Simulation summary

rhombohedral HfZr3N4 in R-3m, no. 166, Ti at infinite dilution; r2SCAN meta-GGA; ΔH_sol(Ti): -2.59 eV; heat of solution of titanium at its solubility limit: 0.10 eV; ΔV_rel(Ti): -3.4 Å3
P-4m2 CdZnTe2(001) [zincblende (100)] on P212121 As2O5(100); r2SCAN+rVV10 with HSE06 band edges; valence band step from As2O5 to CdZnTe2: 3.48 eV; conduction band step from As2O5 to CdZnTe2: 1.22 eV
cubic RaPo in Fm-3m, no. 225; r2SCAN+SOC; depth of the split-off band below the valence-band maximum: 2.51 eV; valence-band spin splitting: 0.00 meV; valence-band linear Rashba/Dresselhaus spin-splitting coefficient: 0.00 eV Å; spin-splitting energy ΔE (CB): 0.00 meV; k-linear conduction-band spin-splitting coefficient: 0.00 eV Å
trigonal Ba3Al2UO8 in P-3m1, no. 164; r2SCAN+U; J_s: 0.10 T
La2CoC in Immm; r2SCAN+rVV10; EFG V_zz (C): -2.75 ×10²¹ V/m²
cubic Hf3NiAl2C in Fd-3m, no. 227; r2SCAN meta-GGA; lightness in the CIE L*a*b* color space: 76; CIELAB a*: 0.00; CIELAB b*: 2; C*: 2
CoAuAl2 in P4/mmm; r2SCAN meta-GGA; magnitude of m_s(Co) with SOC: 1.15 Bohr magnetons
Hf3Zr3GaSb2 in P-62m; DFT (PBEsol) (remark: without LO-TO splitting); maximum zone-center phonon frequency (no LO-TO splitting): 269 cm⁻¹
tetragonal Na2GaAlO4 in I-4, no. 82; WC; electron effective mass: 0.38 m_e
rhombohedral Al5PAs2Sb2 in R3m, no. 160; DFT (PBEsol) (remark: without LO-TO splitting); maximum zone-center phonon frequency (no LO-TO splitting): 420 cm⁻¹
monoclinic BaSrPdO3 in C2/m, no. 12; r2SCAN meta-GGA; volume per atom: 16.3 Å³/atom
monoclinic Ni2RhPt8 in C2/m, no. 12; r2SCAN meta-GGA; Ni magnetic moment: 1.11 Bohr magnetons; Rh magnetic moment: 0.80 Bohr magnetons
monoclinic Y8P3S4 in C2/m, no. 12, neutral Y vacancy defect (next to 3 P and 3 S), periodic cell with 30 atoms; BEEF-vdW; electronic density of states near the Fermi level (within about 0.4 eV): 0.357 states/eV per atom
monoclinic In2Ti2O7 in C2/m, no. 12; HSE06 hybrid DFT; lowest Γ-point phonon frequency excluding acoustic modes (imaginary reported as negative): 114.5 cm⁻¹
monoclinic VPdPt4 in C2/m, no. 12; DFT (PBEsol); formation energy from the elements: -0.31 eV/atom
AlIn3N4 in Pm-3m; r2SCAN meta-GGA; G_Hill: 122.8 GPa; Young's modulus (Voigt–Reuss–Hill average): 306.2 GPa; ν_VRH: 0.246; longitudinal acoustic velocity (polycrystalline average): 6.956 km s⁻¹; isotropic aggregate V_S: 4.035 km s⁻¹; elastic-constant Debye temperature T_D: 586.2 K